First-principles data

NiLi7 (Fm-3m) was studied in OFR2, where its unit cell volume (Z = 4) equals 505.2 Å³ and its volume per atom equals 15.79 Å³. zinc-blende AlN was studied in TPSS, where its unit cell volume (Z = 4) equals 84.44 Å³. Within GGA-PBEsol, GaZr3 (Pm-3m) is found to have a unit cell volume (4 atoms) of 79.12 Å³ and a volume per atom of 19.78 Å³. Within r2SCAN+rVV10, ScPd2Hg (Fm-3m) is found to have a unit cell volume of 273.6 Å³ and a number of atoms in the cell of 16. Within r2SCAN+rVV10, C13H17N3O4 (P-1) is found to have a unit cell volume of 647.5 Å³, a number of atoms in the cell of 74 and a volume per atom of 8.750 Å³. BrCaClO2Sr2 (I4mm) was studied in GGA-PBEsol, where its unit cell volume equals 288.8 Å³ and its number of formula units Z equals 2. ClIK2 (P4/mmm) was studied in GGA-PBE, where its unit cell volume equals 160.7 Å³ and its number of atoms in the cell equals 4. Within PET-OMat-S (machine-learned potential), AuCuInPd (Pmmm) is found to have a unit cell volume of 65.93 Å³ and a number of atoms in the cell of 4. BMn3 (I-42m) was studied in GGA-PBEsol, where its unit cell volume equals 289.1 Å³ and its number of atoms in the cell equals 32. CdS2Sn (P-6m2) was studied in rev-vdW-DF2, where its unit cell volume (Z = 2) equals 247.3 Å³. SiTi (Cmmm) was studied in GGA-PBE, where its unit cell volume equals 58.49 Å³ and its number of atoms in the cell equals 4. rhombohedral Sb2Te3 (R-3m) was studied in r2SCAN+D3, where its unit cell volume (hexagonal axes, Z = 3) equals 491.4 Å³ and its volume per atom equals 32.76 Å³. Al4As2Bi (P1) was studied in PET-OMat-S (machine-learned potential), where its unit cell volume (14 atoms) equals 328.3 Å³. Within PBE+D3(BJ), BiS2SbTe (P2/m) is found to have a unit cell volume (Z = 2) of 271.3 Å³. WO3 (P4/nmm) was studied in AM05, where its unit cell volume equals 112.4 Å³ and its number of atoms in the cell equals 8. Within r2SCAN+U+rVV10, Cl5FeTl3 (I422) is found to have a unit cell volume (36 atoms) of 988.6 Å³. CdHgK2Sb2 (P-6m2) was studied in GGA-PBEsol, where its unit cell volume equals 202.9 Å³ and its number of atoms in the cell equals 6. Within MACE-MPA-0 (machine-learned potential), Li2NbSe6Ta (R3) is found to have a unit cell volume (hexagonal axes, 60 atoms) of 1359 Å³ and a volume per atom of 22.65 Å³. AlB2Ir4PtSc2 (P4/mbm) was studied in r2SCAN meta-GGA, where its unit cell volume (Z = 2) equals 268.8 Å³ and its volume per atom equals 13.44 Å³. Within r2SCAN meta-GGA, GaNi8Si15 (F-43m) is found to have a unit cell volume of 1253 Å³ and a number of atoms in the cell of 96. P2Se6Sn3 (P-3) was studied in r2SCAN-L, where its unit cell volume (11 atoms) equals 305.0 Å³. Within r2SCAN meta-GGA, BaNiAl4 (Cmcm) is found to have a unit cell volume of 484.1 Å³ and a number of formula units Z of 4. Within GGA-PBEsol, Nb2TaW8 (C2/m) is found to have a unit cell volume (22 atoms) of 354.2 Å³. Fe8Ta4Y (P6/mmm) was studied in r2SCAN meta-GGA, where its unit cell volume equals 189.5 Å³, its number of atoms in the cell equals 13 and its volume per atom equals 14.58 Å³.